1. MgCdO$_{2}$ [R3m]: r2SCAN with HSE06 band edges n type limit below conduction band -1.69 eV
2. C16H12N2O8 [P-1]: r2SCAN+rVV10 with HSE06 band edges n type limit below conduction band 3.06 eV